Calculated properties

With r²SCAN, we obtain for YAu4Al2 intermetallic in Pnma a mean Bader charge (Y) of 1.81 e, a mean Bader charge (Au) of -1.37 e and a mean Bader charge (Al) of 1.82 e. Calculations on Ba2InGa4Sn3 intermetallic in P-4m2 with r²SCAN yield a mean Bader charge (Ba) of 1.28 e, a mean Bader charge (In) of -0.17 e, a mean Bader charge (Ga) of -0.29 e and a mean Bader charge (Sn) of -0.42 e.